According to DFT-r2SCAN, tetragonal Pd4CuIn3 in P4/mmm, tetragonal has an E above hull of 38 meV per atom, an energy of cohesion of 3.91 eV/atom, a density of states at the Fermi level of 0.31 per eV per atom, a bare Sommerfeld coefficient of 5.92 mJ/(mol K²) and a mass density of 10.59 g/cc.
According to DFT-r2SCAN, NbRh3Al2 in P4/mmm has an E above hull of 0.0 meV per atom, an energy of cohesion of 5.95 eV/atom, a density of states at the Fermi level of 0.31 per eV per atom, a bare Sommerfeld coefficient of 4.44 mJ/(mol K²) and a mass density of 9.00 g/cc.
According to PBEsol+DMFT, tetragonal LaRhPtSi2 in P4/nmm, tetragonal has a coefficient of the T-linear term in the electronic heat capacity of 4.875 mJ/(mol K²).
At the PBEsol+DMFT level, tetragonal Ta2CrIr in P4/mmm, tetragonal (-2.4% (001) biaxial strain) shows a coefficient of the T-linear term in the electronic heat capacity of 6.528 mJ/(mol K²).